We ran DFT (r2SCAN) on monoclinic Cu₂BS₃ (#9) and found that its absorptive part of the interband relative permittivity at 0.5 eV is 29, its absorptive part of the interband relative permittivity at 0.75 eV is 15, its absorptive part of the interband relative permittivity at 1 eV is 7.6, its absorptive part of the interband relative permittivity at 1.25 eV is 4.9, its absorptive part of the interband relative permittivity at 1.5 eV is 3.4 and its absorptive part of the interband relative permittivity at 2 eV is 1.1.
When orthorhombic Pd₅AgAs₂ (#71) is calculated with DFT (r2SCAN), the absorptive part of the interband relative permittivity at 3 eV is 9.8 and the absorptive part of the interband relative permittivity at 5 eV is 6.4.
We ran DFT (r2SCAN) on orthorhombic Y₆Ru₂Al (#71) and found that its absorptive part of the interband relative permittivity at 3 eV is 12 and its absorptive part of the interband relative permittivity at 5 eV is 6.0.
We ran DFT (r2SCAN) on rhombohedral YMg₂Au₄Al (#166) and found that its absorptive part of the interband relative permittivity at 0.5 eV is 90, its absorptive part of the interband relative permittivity at 0.75 eV is 46, its absorptive part of the interband relative permittivity at 1 eV is 36, its absorptive part of the interband relative permittivity at 1.25 eV is 35, its absorptive part of the interband relative permittivity at 1.5 eV is 25 and its absorptive part of the interband relative permittivity at 2 eV is 18.
When Sr2Au3P (Pmm2) is calculated with DFT (r2SCAN), the absorptive part of the interband relative permittivity at 3 eV is 9.6 and the absorptive part of the interband relative permittivity at 5 eV is 5.0.
We ran r²SCAN+rVV10 on trigonal AgTaNbS₄ (#156) and found that its absorptive part of the interband relative permittivity at 0.5 eV is 0.11, its absorptive part of the interband relative permittivity at 0.75 eV is 0.00, its absorptive part of the interband relative permittivity at 1 eV is 0.01, its absorptive part of the interband relative permittivity at 1.25 eV is 1.8, its absorptive part of the interband relative permittivity at 1.5 eV is 5.8 and its absorptive part of the interband relative permittivity at 2 eV is 4.4.
We ran DFT (r2SCAN) on cubic RhZn (#221) and found that its absorptive part of the interband relative permittivity at 3 eV is 12 and its absorptive part of the interband relative permittivity at 5 eV is 4.3.
We ran DFT (r2SCAN) on tetragonal LaPtAuSi₂ (#129) and found that its absorptive part of the interband relative permittivity at 0.5 eV is 45, its absorptive part of the interband relative permittivity at 0.75 eV is 27, its absorptive part of the interband relative permittivity at 1 eV is 16, its absorptive part of the interband relative permittivity at 1.25 eV is 16, its absorptive part of the interband relative permittivity at 1.5 eV is 13 and its absorptive part of the interband relative permittivity at 2 eV is 15.
We ran DFT (r2SCAN) on cubic CaAu₂Sb (#225) and found that its absorptive part of the interband relative permittivity at 0.5 eV is 36, its absorptive part of the interband relative permittivity at 0.75 eV is 24, its absorptive part of the interband relative permittivity at 1 eV is 28, its absorptive part of the interband relative permittivity at 1.25 eV is 35, its absorptive part of the interband relative permittivity at 1.5 eV is 27 and its absorptive part of the interband relative permittivity at 2 eV is 12.
When tetragonal Mg₂WRh₃ (#123) is calculated with DFT (r2SCAN), the absorptive part of the interband relative permittivity at 3 eV is 13 and the absorptive part of the interband relative permittivity at 5 eV is 8.8.
When Zr6CoPd (I4/mmm) is calculated with DFT (r2SCAN), the absorptive part of the interband relative permittivity at 3 eV is 14 and the absorptive part of the interband relative permittivity at 5 eV is 8.9.
When cubic TiCoRhGe (#216) is calculated with DFT (r2SCAN), the absorptive part of the interband relative permittivity at 3 eV is 27 and the absorptive part of the interband relative permittivity at 5 eV is 12.